Simulation summary

1. tetragonal YSc$_{2}$AgC (space group P4/mmm): r²SCAN optical dielectric constant (real part, 633 nm) 6.6, Im(ε) at 633 nm 14
2. orthorhombic Zn$_{3}$Al (space group Cmmm): HSE06 (remark: doubtful: it relaxed to a cell whose proportions differ from the given one's by over 8%) mean atomic volume 15.7 A^3/atom
3. Ga4Al5Sb9 (space group I-4m2): r²SCAN+rVV10 theoretical bandgap energy 0.96 eV
4. tetragonal NbRh$_{5}$Ge (space group P4/mmm): r²SCAN size of the Ge NMR quadrupolar coupling C$_{Q}$ 11.4 MHz, maximum germanium nuclear quadrupole resonance (NQR) frequency 1.89 MHz
5. triclinic Ti$_{2}$NbZn$_{2}$ (space group P$\bar{1}$): r²SCAN unscreened free-electron (Drude) plasma energy 2.58 eV, lowest principal unscreened plasma frequency 2.23 eV, lowest volume plasmon energy E$_{p}$ 16.05 eV, solar absorptance α$_{s}$ (opaque) 40 %, visible light transmittance of a 10 nm film 19 %, hyperbolic bandwidth 0.00 eV
6. tetragonal Cu$_{2}$CrS$_{4}$ (space group I$\bar{4}$2m): r²SCAN and r²SCAN+rVV10 (remark: signs depend on the cell's orientation) electronic contribution to the electro-optic coefficient r41 -6.05 pm/V, electronic contribution to the electro-optic coefficient r63 -4.18 pm/V
7. trigonal MgCu$_{8}$Sn$_{3}$ (space group P3m1): r²SCAN Cu 3d orbital occupancy per atom 9.8, copper 3d band centre (filled states only, Fermi level at zero) -3.29 eV, Sn 5s orbital occupancy per atom 1.6, tin 5s band centre (filled states only, Fermi level at zero) -7.36 eV, Sn 5p orbital occupancy per atom 3.1, tin 5p band centre (filled states only, Fermi level at zero) -4.11 eV
8. monoclinic RbNdW$_{2}$O$_{8}$ (space group C2/c): r²SCAN conduction-band effective mass at 17° from the a axis 3.0 m_e, electron effective mass along a direction 17° from the reciprocal axis c* 3.6 m_e, m$_{e}$*[010] 11 m_e
9. hexagonal La$_{5}$Sn$_{3}$As (space group P6$_{3}$/mcm): r²SCAN La-5d N(E$_{F}$) per eV per La atom 0.17, La-4f N(E$_{F}$) per eV per La atom 0.011, Sn-5s N(E$_{F}$) per eV per Sn atom 0.003, Sn-5p N(E$_{F}$) per eV per Sn atom 0.053, As-4s N(E$_{F}$) per eV per As atom 0.001, As-4p N(E$_{F}$) per eV per As atom 0.026
10. rhombohedral SrS$_{2}$O$_{6}$ (strontium dithionate) (space group R3), free-standing 2D crystal, 3-layer stack: SevenNet-0+D3(BJ) (machine-learned potential) cleavage energy E$_{cl}$ 0.11 J/m2
11. orthorhombic Ti$_{6}$O (space group Cmmm): r²SCAN bulk modulus B 134 GPa
12. tetragonal TiNi$_{14}$Si (space group P4/mmm): r²SCAN EFG tensor eigenvalue V$_{zz}$ for Ti -1.44 ×10²¹ V/m², Ti-site field-gradient asymmetry parameter 0.00, size of the Ti NMR quadrupolar coupling C$_{Q}$ 8.62 MHz, maximum titanium nuclear quadrupole resonance (NQR) frequency 1.85 MHz, EFG tensor eigenvalue V$_{zz}$ for Si -0.29 ×10²¹ V/m², Si-site field-gradient asymmetry parameter 0.00